Q: What does PBEsol+SOC give for tetragonal BaSrCa2Pt in P4/mmm?
A: The computed energy gap is 0.00 eV.

Q: What does hybrid DFT (HSE06) give for trigonal YPtAsO6 in P-31c?
A: The computed energy gap is 4.31 eV.

Task: estimate the GW (G₀W₀@HSE06) result for tetragonal LiBSe2 in I-42d.
Answer: computed energy gap 3.34 eV

Q: What does hybrid DFT (HSE06) give for monoclinic NiPt2Au9 in C2/m ((001)-plane biaxial strain: +1.5%)?
A: The computed energy gap is 0.00 eV.

Q: What does DFT (LDA) give for tetragonal ZrSnSe2S2 in P-4 (at p = 1.5 GPa)?
A: The computed energy gap is 0.91 eV.

Task: estimate the DFT (r2SCAN) result for monoclinic ZrPt2Se6 in C2/m ((001)-plane biaxial strain: +2.4%).
Answer: computed energy gap 0.63 eV

Task: estimate the hybrid DFT (HSE06) result for orthorhombic Ca3SSe2 in Immm.
Answer: computed energy gap 3.06 eV

Q: What does GW (G₀W₀@r²SCAN) give for Ca3N2 in Ia-3?
A: The computed energy gap is 2.19 eV.
Experimentally, it has a band gap of 1.55 eV (α, anti-bixbyite).